## Sr3Al2N4 (space group Pnna)
HSE06 results
total spin moment: 0.00 μB per formula unit

## Mg2Ti(CN2)N2 (space group C2/c, #15)
r2SCAN+rVV10 results
magnetic moment: 0.00 μB/formula unit

## LuAg4Sc3S8 (space group P3m1, #156)
r2SCAN results
magnetic moment: 0.00 μB/formula unit

## InSn3Sb (space group R3m)
r2SCAN+rVV10 results
magnetic moment: 0.00 μB per formula unit

## GaN3 (space group C2/c, #15)
HSE06 results
magnetic moment per formula unit: 0.00 μB

## BeSnF4 (space group P4/n, #85)
rev-vdW-DF2 results
magnetic moment: 0.00 μB per formula unit

## K4Sn2Si3O12 (space group R-3c)
PBE0 results
magnetic moment: 0.00 μB/formula unit

## Ga2GeTe (space group I-42d, #122)
r2SCAN+rVV10 results
net moment per formula unit: 0.00 μB

## NaCl-type gadolinium(III) nitride
PBEsol results
magnetic moment per formula unit: 7.0 μB

## Na5BaPbBi (space group R3m, #160)
r2SCAN+rVV10 results
total spin moment per formula unit: 0.00 μB

## PbMnCdF6 (space group P312, #149)
WC results
remark: another spin order may be lower
magnetic moment: 5.00 μB per formula unit

## ZnTi15N16 (space group Im-3m, #229)
r2SCAN results
magnetic moment: 0.00 μB per formula unit

## Zr3GeO8 (space group I-42m, #121)
r2SCAN results
magnetic moment: 0.00 μB per formula unit

## Mn2SO4 (space group P2/c, #13)
PBEsol results
remark: another spin order may be lower
magnetic moment: 10.00 μB/formula unit

## La4FeSi (space group P-1, #2)
r2SCAN results
total spin moment: 1.82 μB per formula unit

## Nb3Ru6Mn2Fe (space group Immm)
HSE06 results
remark: another spin order may be lower
total spin moment: 14.14 μB per formula unit

## Th3In4 (space group R-3)
PBE results
magnetic moment: 0.00 μB per formula unit

## TlNbOBr4 (space group C2)
vdW-DF3-opt2 results
net magnetic moment: 0.00 μB/formula unit

## TaCoP (space group P21/m, #11)
r2SCAN results
total magnetic moment per formula unit: 0.1 μB

## lead disulfide (PbS2) (space group I4/mcm, #140)
r2SCAN results
total magnetic moment: 0.00 μB per formula unit

## PmTaBr8 (space group P-1, #2)
r2SCAN+rVV10 results
remark: 4f moments left out
net moment per formula unit: 0.00 μB

## lithium iodide (LiI) (space group P63/mmc, #194)
r2SCAN+rVV10 results
magnetic moment per formula unit: 0.00 μB

## TmScF6 (space group P-6, #174)
r2SCAN results
remark: 4f moments left out
total magnetic moment: 0.00 μB per formula unit

## KNaAl2Te4 (space group P4/mcc, #124)
r2SCAN+rVV10 results
total magnetic moment: 0.00 μB/formula unit

## Li3NiF6 (space group C2/m, #12)
r2SCAN+U results
magnetic moment per formula unit: 0.00 μB

## CoGeO3 (space group R-3)
r2SCAN results
net moment: 0.00 μB/formula unit

## YGa(BO3)2 (space group R-3, #148)
r2SCAN results
total spin moment per formula unit: 0.00 μB

## ZrNb2C3 (space group C2/m, #12)
r2SCAN results
magnetic moment per formula unit: 0.00 μB

## CeSF (space group P4/nmm)
MS-PBEl results
total magnetic moment per formula unit: 0.99 μB

## Mn3IrC (space group P-4m2, #115)
PBE results
net moment per formula unit: 0.00 μB

## HfTa2 (space group C2/m, #12)
r2SCAN results
net moment per formula unit: 0.00 μB

## Sn2TiNbO6 (space group P4/mmm, #123)
revTPSS results
net magnetic moment: 0.44 μB per formula unit